First-principles data

monoclinic Ti5N2 (C2/c) by r²SCAN → elastic constant (C44) 131 GPa, elastic constant (C55) 101 GPa, elastic constant (C66) 95.1 GPa, elastic constant (C15) 1.0 GPa, elastic constant (C25) 9.3 GPa, elastic constant (C35) -24.6 GPa
rhombohedral CsBrF2 (R-3m) by r²SCAN → elastic constant (C11) 21.0 GPa, elastic constant (C12) 12.4 GPa, elastic constant (C13) 10.7 GPa, elastic constant (C33) 12.0 GPa, elastic constant (C44) -0.1 GPa, elastic constant (C14) 0.0 GPa
rhombohedral Ti4C3N (R-3m) by r²SCAN → elastic constant (C11) 553 GPa, elastic constant (C12) 136 GPa, elastic constant (C13) 128 GPa, elastic constant (C33) 553 GPa, elastic constant (C44) 211 GPa, elastic constant (C14) 4.5 GPa
La2VIr3Ge4 (P-4m2) by r²SCAN → elastic constant (C11) 196 GPa, elastic constant (C12) 102 GPa, elastic constant (C13) 121 GPa, elastic constant (C33) 194 GPa, elastic constant (C44) 56.2 GPa, elastic constant (C66) 26.5 GPa
orthorhombic CdPt2Ca2 (Immm) by r²SCAN → elastic constant (C11) 144 GPa, elastic constant (C12) 88.0 GPa, elastic constant (C13) 50.4 GPa, elastic constant (C22) 142 GPa, elastic constant (C23) 41.0 GPa, elastic constant (C33) 107 GPa
orthorhombic Ga3Au3Sr (Pmmn) by r²SCAN → elastic constant (C11) 134 GPa, elastic constant (C12) 76.8 GPa, elastic constant (C13) 57.2 GPa, elastic constant (C22) 95.8 GPa, elastic constant (C23) 52.5 GPa, elastic constant (C33) 136 GPa
Y2MgPt2 (P4/mbm) by r²SCAN → elastic constant (C11) 120 GPa, elastic constant (C12) 80.6 GPa, elastic constant (C13) 84.6 GPa, elastic constant (C33) 134 GPa, elastic constant (C44) 39.4 GPa, elastic constant (C66) 42.7 GPa
monoclinic RuMn2Sr6O12 (C2/m) by r²SCAN+U → elastic constant (C46) 0.0 GPa